Calculated properties

Ca3MgTeSe3 [P4/mmm] | r2SCAN+rVV10 | net magnetic moment: 0.00 μB per formula unit
6H-perovskite Ba3CeRu2O9 | r2SCAN | magnetic moment: 0.00 μB/formula unit
Ba2GaRhSe5 [P-1] | r2SCAN | total magnetic moment: 0.00 μB/formula unit
RaCdO2 [I4/mcm] | r2SCAN | net magnetic moment: 0.00 μB/formula unit
Ni2Ge3O8 [C2/m] | HSE06 | magnetic moment per formula unit: 0.00 μB
FeTe2 [Pnnm] | LAK | total magnetic moment: 0.00 μB/formula unit
beta-Ga2O3 | HSE06 | total spin moment: 0.00 μB per formula unit
Ag3SbTe3 [Pnma] | r2SCAN+rVV10 | net moment per formula unit: 0.00 μB
MgPdZn2 [Fm-3m] | r2SCAN+rVV10 | magnetic moment: 0.00 μB/formula unit
Li3Pd4Sb [I4/mmm] | r2SCAN+rVV10 | magnetic moment per formula unit: 0.00 μB
CoIn2Te4 [I-42m] | r2SCAN+rVV10 | total spin moment: 0.00 μB per formula unit
SrCu2O4 [Cmmm] | r2SCAN | magnetic moment per formula unit: 0.00 μB
Na3SbO [C2/m] | r2SCAN+rVV10 | total magnetic moment per formula unit: 0.00 μB
Ni9Al2Ge [P-3m1] | r2SCAN (remark: another spin order may be lower) | total spin moment: 2.15 μB per formula unit
ArCuSe [P4/nmm] | r2SCAN+D4 | net moment: 0.00 μB/formula unit
Lu3Co2Zn [P4/mmm] | PBEsol+SOC (remark: another spin order may be lower) | total spin moment: 0.55 μB/formula unit